Compound & Symmetry & Method & Cell volume per atom [Å³ per atom] \\
\hline
PbInNbS$_{2}$ & R3m & DFT (r2SCAN) & 23.1 \\